First-principles data

We ran r²SCAN+rVV10 on CaSnAs [P4/nmm] and found that its interband contribution to ε2 at 3 eV is 10 and its interband contribution to ε2 at 5 eV is 8.7.
We ran r2SCAN meta-GGA on K₂Li₂P₂O₇ [C2/c] and found that its closest P–O contact distance is 1.51 Å, its closest Li–O contact distance is 1.93 Å and its closest K–O contact distance is 2.62 Å.
When Hf₂PdZn₃ [Fmmm] is calculated with r2SCAN meta-GGA, the zz component of the Pd electric-field-gradient tensor in its principal axis system is 12.0 ×10²¹ V/m², the EFG asymmetry parameter η at the Pd site is 0.04, the magnitude of CQ(Pd) is 191 MHz and the highest NQR transition frequency for Pd is 57.3 MHz.
We ran DFT (PBEsol) on a neutral manganese antisite on the nickel site (site 2 of 5) in MnFeNi₁₄ [P4/mmm] (32-atom cell) and found that its near-Fermi-level density of states (DOS, window half-width ≈ 0.4 eV) is 1.224 states/eV per atom, its spin polarization near EF is -36.87 %, its cell spin magnetic moment is 31.41 Bohr magnetons and its largest on-site spin moment is 3.098 Bohr magnetons.
When SrSn2P2 [P-3m1] is calculated with r²SCAN+rVV10, the L* is 69, the CIELAB a* is 0.00, the CIELAB b* is -6 and the chroma C* is 6.
When Er₂CuAl₃ [R-3m] is calculated with r2SCAN meta-GGA (remark: 4f moments left out), the net magnetic moment μ is 0.00 Bohr magnetons per atom.
When FeRh4ZnSnPb [I-4m2] is calculated with vdW-DF-cx, the net magnetic moment μ is 0.49 Bohr magnetons per atom.
We ran r2SCAN meta-GGA on AgGa₃As₂Te₂ [P-4m2] (on the lattice of AgAl3As2Te2) and found that its theoretical Eg is 0.23 eV.
We ran r2SCAN meta-GGA on GaSb [F-43m] (on the lattice of InSb) and found that its average distance from each atom to its closest neighbor is 2.840 Å and its ⟨d⟩ from the Ga site to its 4 NNs is 2.840 Å.
When ZnIn₂Te₂Se₂ [C2] (at 300 K) is calculated with r²SCAN+rVV10, the upper cut-off frequency enclosing 50% of the integrated spectral thermal conductivity κ(ω) for 100 nm grains is 38 cm⁻¹ and the upper cut-off frequency enclosing 90% of the integrated spectral thermal conductivity κ(ω) for 100 nm grains is 69 cm⁻¹.
We ran r²SCAN+rVV10 on NiCdZn [Imma] and found that its D_calc is 9.18 g/cm^3, its formation energy ΔEcp relative to the most competing phases is 58 meV per atom, its cohesion energy is 2.76 eV/atom and its electronic DOS g(EF) is 0.40 per eV per atom.
We ran r2SCAN meta-GGA on Ag₃Au₃In₂ [Pmmm] and found that its formation enthalpy is -0.13 eV/atom.
When KAuCdS₂ [P2/c] is calculated with DFT (PBEsol), the softest optical mode frequency at q = 0 (negative if unstable) is 33.76 cm⁻¹.
We ran r²SCAN shifted to the HSE06 gap on AgTa(PO4)2 [C2/m] and found that its static refractive index n(0) is 1.72, its high-frequency dielectric constant is 2.97, its n(589 nm) is 1.75, its birefringence Δn at long wavelengths is 0.027, its birefringence at 589 nm is 0.030 and its Abbe value is 33.
When PrNi2Si2 [I4/mmm] is calculated with r2SCAN meta-GGA, the formation enthalpy is -0.80 eV/atom.
When ordered W₀.₄Mo₀.₆SSe [Cm] is calculated with rVV10, the hole eff. mass (directional harmonic avg.) is 0.841 mₑ.
We ran r²SCAN+rVV10 on BiGeSe₄ [P-1] and found that its cell volume per atom is 28.2 A^3/atom.
When MnAlF5 [Immm] is calculated with r²SCAN+U, the hole mass parallel to the c-axis is 14 mₑ, the hole eff. mass (b direction) is 20 mₑ and the hole mass along the a-axis is 46 mₑ.
We ran r2SCAN meta-GGA on Ag₅Pd₂F₁₂ [P-1] and found that its Bader volume averaged over Ag sites is 18.1 Å³, its Bader volume averaged over Pd sites is 12.6 Å³ and its Bader volume averaged over F sites is 13.6 Å³.
We ran r²SCAN-L on TiHfNiAu [P4mm] and found that its near-Fermi-level density of states (DOS, window half-width ≈ 0.2 eV) is 0.659 states/eV per atom and its average vF is 3.266 10⁵ m/s.
We ran r²SCAN+rVV10 on Rb₈PaO₆ [R-3] and found that its PDOS(EF) of protactinium 6d orbitals per eV per atom of Pa is 0.004, its PDOS(EF) of protactinium 5f orbitals per eV per atom of Pa is 0.012 and its PDOS(EF) of oxygen 2p orbitals per eV per atom of O is 0.016.
When ScB9N [R-3m] is calculated with r2SCAN meta-GGA, the zz component of the Sc electric-field-gradient tensor in its principal axis system is -1.77 ×10²¹ V/m², the EFG asymmetry parameter η at the Sc site is 0.00, the magnitude of CQ(Sc) is 9.39 MHz, the highest NQR transition frequency for Sc is 2.01 MHz, the zz component of the N electric-field-gradient tensor in its principal axis system is -4.68 ×10²¹ V/m² and the EFG asymmetry parameter η at the N site is 0.00.
We ran r2SCAN meta-GGA on V₅Ir [Cmmm] (+3% biaxial strain in the (100) plane, other dimensions held) and found that its theoretical Eg is 0.00 eV.
When Ta2O5 [Cm] (at 300 K) is calculated with r2SCAN meta-GGA, the κL along a in a single 100 nm grain is 2.1 W m⁻¹ K⁻¹, the lattice thermal conductivity along the b axis within a single 100 nm grain is 1.6 W m⁻¹ K⁻¹ and the intragranular κ_lat along the c axis (grain size 100 nm) is 2.7 W m⁻¹ K⁻¹.
We ran r²SCAN+U on Ca2MnWO6 [R3] and found that its B0 is 124 GPa.
When Ag5In [P-62m] is calculated with SG4, the cell volume per atom is 17.3 A^3/atom.
We ran AM05 on a neutral Te-on-Cd antisite in CdHg3Se3Te [R3m] (32-atom cell) (remark: doubtful) and found that its cell spin magnetic moment is 0.249 Bohr magnetons and its largest on-site spin moment is 0.074 Bohr magnetons.
When La₆SbPSe₄ [C2/m] is calculated with DFT (PBEsol), the softest optical mode frequency at q = 0 (negative if unstable) is 77.65 cm⁻¹.
We ran r²SCAN+rVV10 on ordered BaAgAs₀.₅P₀.₅ [P-6m2] and found that its phonon cut-off frequency ν_max is 257 cm⁻¹, its highest Γ-point LO phonon wavenumber is 231 cm⁻¹, its mean phonon frequency is 116 cm⁻¹, its first-moment Debye temperature is 223 K, its largest frequency gap in the phonon band structure is 0 cm⁻¹ and its vibrational zero-point energy is 21.7 meV per atom.
When ordered IrSbSe₀.₇₅S₀.₂₅ [R3] is calculated with vdW-DF-cx (remark: doubtful: it includes the strain energy of another functional's geometry), the enthalpy of mixing ΔH_mix from the P213 end members IrSbSe and IrSbS is 8.677 meV per atom.
We ran r²SCAN + spin-orbit coupling on CB electrons in CuInZrS₃ [Cmcm] (remark: The undoped crystal's own electrons and holes change the coefficient by 10 μV/K or more up to 10¹⁸ per cm³ at 600 K and up to 10¹⁹ at 900 K, and the second set's often at heavier doping and lower temperature too. Those values hang on the gap, and on giving electrons and holes the same relaxation time. r2SCAN usually makes a gap too narrow. HSE06 gives these bands a gap of 1.14 eV) and found that its Seebeck coefficient (1e+18 cm⁻³ doping, 900 K) is -75 uV/K, its Seebeck coefficient (1e+19 cm⁻³ doping, 900 K) is -431 uV/K, its Seebeck coefficient (1e+20 cm⁻³ doping, 900 K) is -319 uV/K and its Seebeck coefficient (1e+21 cm⁻³ doping, 900 K) is -133 uV/K.
We ran r²SCAN+rVV10 on Ga₂ZrI₆ [R-3] and found that its electron effective mass in the ab plane is 4.4 mₑ and its electron effective mass along c is 4.4 mₑ.